DFT results

B2 TiCo (space group #221), neutral missing Co atom, at the Co-rich extreme by r2SCAN => unrelaxed E_form 2.20 eV, total moment difference (final − initial) -3.2 μ_B
Zr5Sn4 (space group #193), neutral missing Zr atom, 6g site at (0.28, 0, 0.25), under Zr-rich conditions by r2SCAN => unrelaxed E_form 2.85 eV, total moment difference (final − initial) 0.0 μ_B
chalcopyrite copper indium sulfide (space group #122), neutral missing Cu atom, at the Cu-rich extreme by r2SCAN => unrelaxed E_form 0.78 eV
zinc-blende InP (space group F-43m), neutral In vacancy, In-rich by r²SCAN+rVV10 => unrelaxed E_form 5.08 eV
Ag2MgInF7 (space group #74), neutral missing F atom, Wyckoff site 8h, x = 0, y = 0.1, z = 0.27, fluorine-rich growth by r2SCAN => unrelaxed E_form 4.83 eV, total moment difference (final − initial) 1 μ_B
HfSiSe (space group P4/nmm), neutral Si vacancy, Si-rich by r2SCAN => unrelaxed E_form 2.38 eV
ordered AlAs0.5P0.5 (space group #115), neutral missing As atom, at the As-rich extreme by r2SCAN => unrelaxed E_form 4.75 eV, total moment difference (final − initial) 1 μ_B
ordered BeSe0.5S0.5 (space group #122), neutral missing S atom, at the S-rich extreme by r2SCAN => unrelaxed E_form 5.60 eV, total moment difference (final − initial) 0.0 μ_B
CuNb2O6 (space group Pbcn), neutral Nb vacancy, Nb-rich by r2SCAN => unrelaxed E_form 17.94 eV
LaMn2Ge2 (space group #139), neutral missing La atom, at the La-rich extreme by r2SCAN => unrelaxed E_form 4.15 eV, total moment difference (final − initial) 0.0 μ_B
CsPO2F2 (cesium difluorophosphate) (space group #62), neutral missing P atom, at the P-rich extreme by r2SCAN => unrelaxed E_form 16.42 eV, total moment difference (final − initial) 1 μ_B
Sr5In3 (space group #140), neutral missing In atom, Wyckoff site 8h, x = 0.39, y = 0.89, z = 0, indium-rich growth by r2SCAN => unrelaxed E_form 1.28 eV
Ba6Sr2Mg (space group #12), neutral missing Ba atom, under Ba-rich conditions, 4i site with fractional coordinates 0.28, 0, 0.18 by r2SCAN => unrelaxed E_form 2.25 eV, total moment difference (final − initial) 2.4 μ_B
YNiGa4 (space group Cmcm), neutral Ni vacancy, Ni-rich by r2SCAN => unrelaxed E_form 1.58 eV, total moment difference (final − initial) 0.0 μ_B
La3TaO7 (space group P-1), neutral O vacancy, site 2i at 0.06 0.98 0.25, O-rich by r2SCAN => unrelaxed E_form 6.75 eV, total moment difference (final − initial) 0.0 μ_B
V2GeC MAX phase, neutral missing C atom, at the C-rich extreme by r2SCAN => unrelaxed E_form 2.16 eV, total moment difference (final − initial) 0.0 μ_B